Calculated properties

Crystal; Space group; System; Method; Harmonic heat capacity at 298 K by a learned potential [J/(mol K)]; experiment
BaSrHf2O6; C2/m; -; a learned potential, harmonic, at constant volume, on a structure that the potential relaxed and DFT didn't; 205; -
CuRb₃C₄; R-3m; -; a learned potential, harmonic, at constant volume, on a structure that the potential relaxed and DFT didn't; 168.0; -
PtBaSb; P6₃/mmc; element: Sb; a learned potential, harmonic, at constant volume, on a structure that the potential relaxed and DFT didn't; 73.2; -
Ca₂LiIO₆; R-3; -; a learned potential, harmonic, at constant volume, on a structure that the potential relaxed and DFT didn't; 187; -
Zn₄Au₃Tc₃Mo₂; P4/mmm; -; a learned potential, harmonic, at constant volume, on a structure that the potential relaxed and DFT didn't; 286; -
MgK₂SiS₄; I-42m; -; PET-MAD, harmonic, at constant volume, on a structure that the potential relaxed and DFT didn't; 176.8; -
V₂LiH₆; Immm; element: H; a learned potential, harmonic, at constant volume, on a structure that the potential relaxed and DFT didn't; 81.9; -
MgBa₂Cl₆; P2₁/c; -; PET-MAD, harmonic, at constant volume, on a structure that the potential relaxed and DFT didn't; 213.3; -
Ta5SnAs4; I41; element: Sn; a learned potential, harmonic, at constant volume, on a structure that the potential relaxed and DFT didn't; 234; -
Li₃Ge; Fm-3m; -; PET-MAD, harmonic, at constant volume, on a structure that the potential relaxed and DFT didn't; 85.2; -
AlBe₃Pd₄; P4/mmm; element: Be; a learned potential, harmonic, at constant volume, on a structure that the potential relaxed and DFT didn't; 173.6; -
Al₂LiNa₅F₁₂; R3; -; a learned potential, harmonic, at constant volume, on a structure that the potential relaxed and DFT didn't; 410; -
Zr8Ti2Sb7; P-31m; -; a learned potential, harmonic, at constant volume, on a structure that the potential relaxed and DFT didn't; 401; -
NaLi3S2O8; P-3; -; a learned potential, harmonic, at constant volume, on a structure that the potential relaxed and DFT didn't; 231; -
Al₂NaKSi₆O₁₆; Cm; -; a learned potential, harmonic, at constant volume, on a structure that the potential relaxed and DFT didn't; 406; -
RhTaGe; Pnma; element: Ge; a learned potential, harmonic, at constant volume, on a structure that the potential relaxed and DFT didn't; 69.9; -
Ta₂ZrH₆; I4/mmm; element: H; a learned potential, harmonic, at constant volume, on a structure that the potential relaxed and DFT didn't; 83.7; -
HgLi₂Cl₄; I-42m; -; a learned potential, harmonic, at constant volume, on a structure that the potential relaxed and DFT didn't; 158.2; -
Ti₂CaSrO₆; Pmc2₁; -; a learned potential, harmonic, at constant volume, on a structure that the potential relaxed and DFT didn't; 194; -
chlorosilane (SiH₃Cl); Cmc2₁; -; a learned potential, harmonic, at constant volume, on a structure that the potential relaxed and DFT didn't; 67.0; -
AlTi₂C MAX phase; -; -; a learned potential, harmonic, at constant volume, on a structure that the potential relaxed and DFT didn't; 77.2; heat capacity = 78 J/(mol K) (ceramic, 298 K)
Ta₃Ti₂Si₃; P6₃/mcm; -; PET-OMat, harmonic, at constant volume, on a structure that the potential relaxed and DFT didn't; 175.2; -
Zn₂Tl₅F₁₃; Cmmm; -; PET-MAD, harmonic, at constant volume, on a structure that the potential relaxed and DFT didn't; 456; -
MnPO3F; P63mc; -; a learned potential, harmonic, at constant volume, on a structure that the potential relaxed and DFT didn't; 102.0; -